Calculated properties

Compound & Space group & Theory & Result \\
\hline
Cs2RuCl4Br2 & I4/mmm & MACE-MPA-0 (machine-learned potential) & cell volume V (18 atoms) 631.1 Å³ \\
B1 ScS & - & PET-OMAD-S (machine-learned potential) & unit cell volume (8 atoms) 136.2 Å³ \\
GaCdPS & #160 & r2SCAN meta-GGA & unit cell volume (hexagonal axes) 270.0 Å³; number of formula units Z 3; volume per atom 22.50 Å³ \\
CsRbCuF4 (cesium rubidium copper fluoride) & #63 & r²SCAN+U & cell volume V 503.2 Å³; number of formula units Z 4 \\
MgBe2Sb2 (magnesium beryllium antimonide) & #164 & r2SCAN meta-GGA & unit cell volume 101.3 Å³; number of atoms in the cell 5 \\
Bi3ScO7 (bismuth scandium oxide) & #20 & r2SCAN meta-GGA & conventional cell volume (Z = 4) 623.5 Å³ \\
CoMoSe4 (cobalt molybdenum selenide) & #164 & r²SCAN+rVV10 & volume of the unit cell (12 atoms) 239.0 Å³ \\
intermetallic Ba2Ag5Zn4 & #12 & r2SCAN meta-GGA & unit cell volume (Z = 2) 516.1 Å³ \\
Gd3Pd2N3 (gadolinium palladium nitride) & #139 & DFT (PBE) & volume of the conventional unit cell (16 atoms) 256.6 Å³ \\
Ga3PAs2 & #44 & BLYP+D3(BJ) & cell volume (Z = 2) 268.0 Å³ \\
ScInSe3 (scandium indium selenide) & #10 & DFT (PBEsol) & conventional cell volume (10 atoms) 292.9 Å³; volume per atom 29.29 Å³ \\
AlBN2 & #25 & rev-vdW-DF2 & cell volume 86.46 Å³; number of formula units Z 2 \\